Calculated properties

DFT-LDA run on La3 P2 S1 (P-3m1), neutral phosphorus monovacancy (V_P), 54-atom cell, from the pure elements (remark: doubtful: it includes the strain energy of another functional's geometry) finished: formation energy = 3.79 eV